At the r2SCAN level, V5GeSi2 (space group I4/mcm) shows a mean Bader charge (V) of 0.77 e, a mean Bader charge (Ge) of -1.37 e and a mean Bader charge (Si) of -1.23 e.

At the r2SCAN level, tetragonal double perovskite WCdSr2O6 shows a mean Bader charge (Sr) of 1.65 e, a mean Bader charge (Cd) of 1.34 e, a mean Bader charge (W) of 3.13 e and a mean Bader charge (O) of -1.30 e.

At the r²SCAN+U level, ScFe2Ba3O9 (space group P-3m1) shows a mean Bader charge (Ba) of 1.58 e, a mean Bader charge (Fe) of 1.95 e, a mean Bader charge (Sc) of 2.06 e and a mean Bader charge (O) of -1.19 e.

At the r²SCAN+rVV10 level, KSbCl4 (space group C2/c) shows a mean Bader charge (K) of 0.87 e, a mean Bader charge (Sb) of 1.64 e and a mean Bader charge (Cl) of -0.63 e.

At the r²SCAN+rVV10 level, InTe (space group P-6m2) shows a mean Bader charge (In) of 0.57 e and a mean Bader charge (Te) of -0.57 e.

According to r2SCAN, AlGaRu4Fe2 (space group P4/mmm) has a mean Bader charge (Fe) of 0.60 e, a mean Bader charge (Ru) of -0.91 e, a mean Bader charge (Ga) of 0.41 e and a mean Bader charge (Al) of 2.01 e.

At the r²SCAN+U level, FeP2O7 (space group P-1) shows a mean Bader charge (Fe) of 2.08 e, a mean Bader charge (P) of 3.89 e and a mean Bader charge (O) of -1.41 e.

At the r2SCAN level, Cu2IrNiSc4 (space group R-3m) shows a mean Bader charge (Sc) of 1.53 e, a mean Bader charge (Ni) of -1.62 e, a mean Bader charge (Ir) of -2.31 e and a mean Bader charge (Cu) of -1.10 e.

At the r2SCAN level, TiP-type ZrAs (space group P63/mmc) shows a mean Bader charge (Zr) of 1.65 e and a mean Bader charge (As) of -1.65 e.

According to r2SCAN, YbKP2O7 (space group P21/c) has a mean Bader charge (K) of 0.91 e, a mean Bader charge (Yb) of 2.29 e, a mean Bader charge (P) of 3.88 e and a mean Bader charge (O) of -1.57 e.

According to r2SCAN, MoNb5Ta2 (space group I4/mmm) has a mean Bader charge (Ta) of -0.10 e, a mean Bader charge (Nb) of 0.18 e and a mean Bader charge (Mo) of -0.71 e.

According to r2SCAN, Ba2SrCa9 (space group P4/mmm) has a mean Bader charge (Ba) of 0.62 e, a mean Bader charge (Sr) of 0.88 e and a mean Bader charge (Ca) of -0.24 e.

At the r²SCAN+rVV10 level, PuCl3 (space group R-3) shows a mean Bader charge (Pu) of 2.04 e and a mean Bader charge (Cl) of -0.68 e.

At the r2SCAN level, SrMgIn3 (space group I-4m2) shows a mean Bader charge (Sr) of 1.39 e, a mean Bader charge (Mg) of 1.41 e and a mean Bader charge (In) of -0.93 e.

According to r²SCAN+U, MoMnTlF6 (space group P-31c) has a mean Bader charge (Tl) of 0.93 e, a mean Bader charge (Mn) of 1.65 e, a mean Bader charge (Mo) of 2.15 e and a mean Bader charge (F) of -0.79 e.

According to r2SCAN, TaNbRh2Sn2 (space group Pm) has a mean Bader charge (Ta) of 1.38 e, a mean Bader charge (Nb) of 1.30 e, a mean Bader charge (Rh) of -1.46 e and a mean Bader charge (Sn) of 0.12 e.

According to r²SCAN+rVV10, C10H10Ag3N3O12S2 (space group Pc) has a mean Bader charge (Ag) of 0.75 e, a mean Bader charge (C) of 0.34 e, a mean Bader charge (O) of -1.15 e, a mean Bader charge (N) of -0.61 e, a mean Bader charge (H) of 0.32 e and a mean Bader charge (S) of 3.40 e.

At the r2SCAN level, CeRh2Ge2 (space group I4/mmm) shows a mean Bader charge (Ce) of 1.56 e, a mean Bader charge (Rh) of -0.64 e and a mean Bader charge (Ge) of -0.14 e.

According to r2SCAN, Cr5V4Nb (space group P4/mmm) has a mean Bader charge (Nb) of 0.25 e, a mean Bader charge (V) of 0.45 e and a mean Bader charge (Cr) of -0.41 e.

At the r²SCAN+U level, Co2O3H3Br (space group C2/m) shows a mean Bader charge (Co) of 1.38 e, a mean Bader charge (O) of -1.28 e, a mean Bader charge (H) of 0.57 e and a mean Bader charge (Br) of -0.65 e.

At the r2SCAN level, UScSr2S6 (space group P21/c) shows a mean Bader charge (Sr) of 1.57 e, a mean Bader charge (Sc) of 1.89 e, a mean Bader charge (U) of 2.18 e and a mean Bader charge (S) of -1.20 e.

According to r2SCAN, MgO (space group Ibam) has a mean Bader charge (Mg) of 1.74 e and a mean Bader charge (O) of -1.74 e.

At the r²SCAN+rVV10 level, TaAuCs2Se4 (space group Fddd) shows a mean Bader charge (Cs) of 0.82 e, a mean Bader charge (Au) of -0.16 e, a mean Bader charge (Ta) of 1.79 e and a mean Bader charge (Se) of -0.82 e.

According to r2SCAN, Ga2Pd9Sr (space group I41/amd) has a mean Bader charge (Sr) of 1.45 e, a mean Bader charge (Pd) of -0.31 e and a mean Bader charge (Ga) of 0.67 e.